r²SCAN predicts that LiSmEu$_{2}$O$_{4}$ (Pnma) has a cell volume V (Z = 4) of 455.4 Å³ and a volume per atom of 14.23 Å³.
r²SCAN predicts that DyZn$_{2}$ (Imma) has a cell volume V of 234.0 Å³ and a number of formula units Z of 4.
rigid-ion Morse (force field) gives ZrO$_{2}$ (zirconia) (P4$_{2}$/nmc) (remark: doubtful) a cell volume V (Z = 2) of 66.03 Å³.
r²SCAN gives SrCu$_{2}$GeS$_{4}$ (Pmn2$_{1}$) a cell volume V (Z = 2) of 339.7 Å³.